Simulation summary

Formula	Space group	Theory	Remark	Result
PuGe	Pnma	HSE12	another spin order may be lower	net magnetic moment 5.83 μB/formula unit
Ga3 Yb1	Pm-3m	r²SCAN	-	magnetic moment 0.00 μB/formula unit
Co1 Fe4 Ni3	R3m	r²SCAN	another spin order may be lower	total magnetic moment per formula unit 15.1 Bohr magnetons
Br5 Li3 Na1 Rb1	P21	PBE	-	magnetic moment 0.00 μB per formula unit
Ce1 Co1 Sb2	P4/nmm	PBEsol+SOC	-	total magnetic moment per formula unit 0.81 μB
LaMnO3	C2/m	PBEsol	not the ground state	magnetic moment 0.00 μB per formula unit
Co1 O6 Pb1 Ru1	P312	PBEsol	-	magnetic moment per formula unit 1.00 μB
MnFeSe2F2	Pm	TM	another spin order may be lower	total spin moment per formula unit 6.96 μB